Computed values

Compound, Space group, Method, Result
CsMnGa2(PO4)3·2H2O, "C2/c, #15", r²SCAN+U, EFG tensor eigenvalue V_zz for Cs 6.14 ×10²¹ V/m²; EFG asymmetry (Cs) 0.11; magnitude of e²qQ/h at the Cs site 0.509 MHz; max. NQR freq. (Cs) 0.109 MHz; EFG tensor eigenvalue V_zz for Mn -4.04 ×10²¹ V/m²; EFG asymmetry (Mn) 0.25
CrNi2Pd, "P4/mmm, #123", DFT (r2SCAN), EFG tensor eigenvalue V_zz for Cr -0.37 ×10²¹ V/m²; EFG asymmetry (Cr) 0.00; magnitude of e²qQ/h at the Cr site 1.34 MHz; max. NQR freq. (Cr) 0.669 MHz; EFG tensor eigenvalue V_zz for Ni -0.68 ×10²¹ V/m²; EFG asymmetry (Ni) 0.58
NiPdPtAu, "P4mm, #99", DFT (r2SCAN), EFG tensor eigenvalue V_zz for Ni 0.61 ×10²¹ V/m²; EFG asymmetry (Ni) 0.00; magnitude of e²qQ/h at the Ni site 2.38 MHz; max. NQR freq. (Ni) 1.19 MHz; EFG tensor eigenvalue V_zz for Pd 0.23 ×10²¹ V/m²; EFG asymmetry (Pd) 0.00
Nb4NiSi, "I422, #97", DFT (r2SCAN), EFG tensor eigenvalue V_zz for Nb 5.26 ×10²¹ V/m²; EFG asymmetry (Nb) 0.65; magnitude of e²qQ/h at the Nb site 40.7 MHz; max. NQR freq. (Nb) 6.54 MHz; EFG tensor eigenvalue V_zz for Ni 1.20 ×10²¹ V/m²; EFG asymmetry (Ni) 0.00
Fe2RhAl3, "P4/mmm, #123", DFT (r2SCAN), EFG tensor eigenvalue V_zz for Fe 1.55 ×10²¹ V/m²; EFG asymmetry (Fe) 0.06; EFG tensor eigenvalue V_zz for Rh -5.05 ×10²¹ V/m²; EFG asymmetry (Rh) 0.38
Y6CrGe2S14, "P1, #1", DFT (r2SCAN), EFG tensor eigenvalue V_zz for Cr -6.12 ×10²¹ V/m²; EFG asymmetry (Cr) 0.16; magnitude of e²qQ/h at the Cr site 22.2 MHz; max. NQR freq. (Cr) 11.2 MHz
Sr2MgS3, "Pnma, #62", DFT (r2SCAN), EFG tensor eigenvalue V_zz for Mg 0.45 ×10²¹ V/m²; EFG asymmetry (Mg) 0.54; magnitude of e²qQ/h at the Mg site 2.17 MHz; max. NQR freq. (Mg) 0.619 MHz
Rb3ScSb2Te6, "C2/m, #12", r²SCAN+rVV10, EFG tensor eigenvalue V_zz for Sc 0.61 ×10²¹ V/m²; EFG asymmetry (Sc) 0.22; magnitude of e²qQ/h at the Sc site 3.23 MHz; max. NQR freq. (Sc) 0.689 MHz; EFG tensor eigenvalue V_zz for Sb -0.75 ×10²¹ V/m²; EFG asymmetry (Sb) 0.09